Calculated properties

formula, space group, theory, unit-cell volume [Å³], number of formula units Z
Hf2Ti2S5Se3, No. 6, r²SCAN+D3(BJ), 260.9, 1
Nb2N, Pnnm, SevenNet-0 (machine-learned potential), 82.48, 2